Computed values

compound & space group & system & functional & remark & result \\
\hline
tetragonal magnesium antimonate (MgSb$_2$O$_6$) & P4$_2$/mnm & temperature: 300, grain: 50, mass of: Mg, mass: 65.4 & Boltzmann equation in r²SCAN, with Mg's mass set to 65.4 & - & orientationally averaged lattice thermal conductivity κ$_{lat}$ with boundary scattering in 50 nm grains and the mass of one element changed (r²SCAN-BTE, T = 300 K) 11.87 W m⁻¹ K⁻¹ \\
cubic PtSn$_2$ (110)/orthorhombic GdGaO$_3$ (001) junction & - & - & r²SCAN+rVV10 & this method failed a lab check: work of separation & W$_{sep}$ 0.78 J m⁻² \\
triclinic Cu1 Mg1 O6 V2 & P$\bar{1}$ & - & r²SCAN+U & - & volume 9.9 Å^3/atom \\
orthorhombic Cu2 K1 S4 V1 & Ama2 & - & r²SCAN shifted to the HSE06 gap & - & long-wavelength refractive index 2.47; high-frequency dielectric constant 6.12; index of refraction at 589 nm 2.86; static electronic birefringence 0.144; optical birefringence at 589 nm 0.216; direct absorption edge (α = 1 μm⁻¹) 2.22 eV \\
hexagonal Al1 B4 V1 & P6/mmm & - & r2SCAN & - & L* (CIELAB colour) 79; CIELAB red-green coordinate a* -3; b* value 6; C* (CIELAB color) 7 \\
hexagonal Ti (0001)/tetragonal InGaAs$_2$ (100) [zincblende (110)] junction & - & - & r²SCAN+rVV10 & this method failed a lab check: work of separation & W$_{sep}$ 2.70 J m⁻² \\
rhombohedral Ge1 N3 Sr3 & R$\bar{3}$ & - & HLE17 & - & hole eff. mass (directional harmonic avg.) 1.028 m0 \\
tetragonal Pt1 Rh2 Sc5 & I4/mcm & - & r2SCAN & - & absorption cross section per unit volume of a small sphere in water from 400 to 700 nm 15 μm²/μm³; absorption cross section per unit volume of a small sphere in water from 700 to 1350 nm 5.3 μm²/μm³ \\
Ga2SiTe5 & Cmc21 & - & r²SCAN+rVV10 & - & crystal density 5.32 g/cc; energy above the convex hull of competing phases 22 meV atom⁻¹; cohesive energy 3.18 eV per atom \\
triclinic BGGSe (BaGa$_2$GeSe$_6$) & P1 & - & HSE06 & - & formation energy from the elements -0.96 eV per atom \\
Li3VO4 & Pmn21 & at 600 K & r2SCAN & - & κ-weighted median phonon speed 3.5 km s⁻¹ \\
tetragonal Ga5 La1 Sc4 & P4/mmm & - & PBEsol & - & average DOS within approximately ±0.2 eV of the Fermi level 0.469 states/eV per atom \\
orthorhombic Au1 La1 & Pnma & - & PBEsol & - & volume 26.5 Å^3/atom \\
trigonal Mg3 Ni8 Zr1 & P3m1 & - & r2SCAN & - & distance between nearest nickel atoms 2.37 Å; nearest-neighbour bond length d(Mg–Ni) 2.73 Å; nearest-neighbour bond length d(Zr–Ni) 2.77 Å \\
triclinic C$_{13}$H$_{16}$N$_2$O$_3$ & P$\bar{1}$ & - & r²SCAN+rVV10 shifted to the HSE06 gap & - & refractive index at 589 nm at 35° to the c axis 1.66; principal refractive index at 589 nm (33° from a) 1.76; refractive index for 589 nm light polarised at an angle of 37° to the b-axis 2.08 \\
zinc-blende beryllium polonide & F$\bar{4}$3m & - & PET-MAD-S 1.6 (machine-learned potential) & without LO-TO splitting & highest phonon wavenumber at q = 0 (without LO–TO splitting) 416 cm-1 \\
orthorhombic Ag1 Al1 Ti1 & Imma & - & r2SCAN & - & optical dielectric constant (real part, 633 nm) -4.1; imaginary part of the dielectric function at 633 nm 17 \\
triclinic Br8 Ge2 K1 Sc1 & P$\bar{1}$ & - & r²SCAN+rVV10 & - & effective mass of electrons 1.50 m0 \\
rhombohedral B1 Br2 K1 O3 Zn2 & R32 & - & MS1 & - & effective mass of electrons 0.46 m0 \\
Ca2AgAl & P4/mmm & - & r2SCAN & - & volume 25.4 Å^3/atom \\
orthorhombic Ge5 Ti6 & Ibam & - & r2SCAN & - & room-temperature resistivity 170.0 micro-ohm cm \\
Na2CdZn3AlGaS8 & P1 & - & r2SCAN & - & softest optical mode frequency at q = 0 (negative if unstable) 56.08 cm-1; mean clamped-ion dielectric constant 4.662; orientationally averaged refractive index in the long-wavelength limit 2.159 \\
rhombohedral In6 Re1 Se7 & R3 & close pair & r²SCAN+rVV10 & - & unit cell dimension a 10.64 Å; cell length c 24.82 Å; minimum distance between the two rhenium atoms 2.280 Å \\
tetragonal Ir6 Mn1 V1 & P4/mmm & - & r2SCAN & - & ε$_2$^inter(0.5 eV) 103; ε$_2$^inter(0.75 eV) 66; ε$_2$^inter(1 eV) 51; ε$_2$^inter(1.25 eV) 51; ε$_2$^inter(1.5 eV) 50; ε$_2$^inter(2 eV) 46 \\
monoclinic Ag1 Pd8 Pt2 & C2/m & - & r2SCAN & - & μ_Pt 0.39 μ_B \\
HgScOSe & C2/m & - & TM & - & formation energy from the elements -1.87 eV per atom \\
cubic Cu (100)/orthorhombic NdScO$_3$ (101) Schottky contact & - & - & r²SCAN+rVV10 with HSE06 band edges & this method failed a lab check: a barrier's change between two metals on one substrate; 4f levels left out & Schottky barrier height for electrons 3.08 eV; Schottky barrier height for holes 3.04 eV \\
amorphous SiAlON (35 at.% Si, 5.2 at.% Al, 23.3 at.% O and 36.4 at.% N) & - & - & r²SCAN+rVV10 & a learned potential made the glass & harmonic c$_V$ at 500 K 0.965 J/(g K); harmonic c$_V$ at 600 K 1.03 J/(g K) \\
cubic In2 Pd1 Rh1 & Fm$\bar{3}$m & - & r2SCAN & - & crystal density 10.75 g/cc; average nearest-neighbour interatomic distance 2.803 Å; unit cell dimension a 6.473 Å; mean distance d$_{avg}$ of the 8 nearest atoms from the Rh site 2.803 Å \\
BiGa2SbO8 & Cmmm & - & r2SCAN & - & zz component of the Bi electric-field-gradient tensor in its principal axis system 29.3 ×10²¹ V/m²; EFG asymmetry parameter η at the Bi site 0.84; size of the Bi NMR quadrupolar coupling C$_Q$ 299 MHz; highest Bi NQR frequency 46.8 MHz; zz component of the Ga electric-field-gradient tensor in its principal axis system -3.32 ×10²¹ V/m²; EFG asymmetry parameter η at the Ga site 0.20 \\
hexagonal Bi2 In2 Sr1 & P6$_3$/mmc & - & r2SCAN & - & formation energy from the elements -0.50 eV per atom \\
NbFeP & Pnma & - & r2SCAN & - & shear modulus G 150 GPa; E-modulus 379 GPa; negative ratio of transverse to axial strain 0.26; crystal density 7.91 g/cc; bulk modulus 265 GPa; A^U 0.10 \\